Task: estimate the GGA-PBEsol result for a slab model of the (001) surface of Ta3Mo (~11 Å slab cut parallel to {332} of the cubic parent structure, with Hf occupying the outermost Ta sites).
Answer: mean density of states in a window of roughly ±0.2 eV centred on EF 0.989 states/eV per atom

Q: What does mBEEF give for Zn2GaAl (space group C2/m) (at 12 GPa)?
A: The mean density of states in a window of roughly ±0.2 eV centred on EF is 0.274 states/eV per atom and the ⟨vF⟩ is 14.28 10⁵ m/s.

Q: What does r²SCAN give for Zr2Si (space group I4/mcm, no. 140) (uniaxial strain ε = +2.4% along [110])?
A: The mean density of states in a window of roughly ±0.2 eV centred on EF is 0.449 states/eV per atom, the E(ε) − E(0) is 6.888 meV atom⁻¹ and the axial stress under uniaxial loading (tensile positive) is 4.786 GPa.

Q: What does LAK give for Be2Pb2P3Sb (space group C2)?
A: The mean density of states in a window of roughly ±0.2 eV centred on EF is 0.030 states/eV per atom.

Q: What does MS1 give for MgIrAgAl (space group F-43m)?
A: The mean density of states in a window of roughly ±0.2 eV centred on EF is 0.337 states/eV per atom, the ⟨vF⟩ is 8.770 10⁵ m/s, the unscreened plasma energy averaged over polarisation directions is 7.032 eV and the direction-averaged resistivity scaling figure of merit (ρ0λ) is 9.739 10⁻¹⁶ Ω m².

Task: estimate the r²SCAN result for Ta2Li (space group P21/m) (at 5 GPa).
Answer: mean density of states in a window of roughly ±0.2 eV centred on EF 0.912 states/eV per atom

Task: estimate the AM05 result for TiAg2 (space group P6/mmm, no. 191).
Answer: mean density of states in a window of roughly ±0.2 eV centred on EF 0.869 states/eV per atom and ⟨vF⟩ 3.707 10⁵ m/s

Task: estimate the LDA result for HfTaGaC (space group P-3m1, no. 164).
Answer: mean density of states in a window of roughly ±0.2 eV centred on EF 0.282 states/eV per atom

Task: estimate the r²SCAN result for Hf2Ir3Ni3 (space group Pmmm, no. 47) (ε_biax = +1.5% in the (010) plane).
Answer: mean density of states in a window of roughly ±0.2 eV centred on EF 0.839 states/eV per atom, E(ε) − E(0) 6.907 meV atom⁻¹ and avg. in-plane stress (+ = tension) 5.123 GPa

Q: What does r2SCAN+rVV10 give for Ba2MnO3 (space group Immm, no. 71) (lattice fixed to that of Sr2MnO3)?
A: The mean density of states in a window of roughly ±0.2 eV centred on EF is 0.121 states/eV per atom, the spin polarization near the Fermi level is 25.79 % and the maximum local spin moment is 2.946 Bohr magnetons.

Task: estimate the r²SCAN result for Sc2W2C3 (space group C2/m, no. 12).
Answer: mean density of states in a window of roughly ±0.2 eV centred on EF 0.305 states/eV per atom

Task: estimate the LDA result for HfIr2Ga (space group I4/mmm, no. 139) (ε_biax = -2.4% in the (001) plane).
Answer: mean density of states in a window of roughly ±0.2 eV centred on EF 0.310 states/eV per atom, ⟨vF⟩ 7.616 10⁵ m/s, E(ε) − E(0) 18.28 meV atom⁻¹ and avg. in-plane stress (+ = tension) -7.659 GPa